Simulation summary

MgSiO3 post-perovskite (Cmcm) / vdW-DF-C09 / unit cell volume: 165.9 Å³ / number of formula units Z: 4 / volume per atom: 8.295 Å³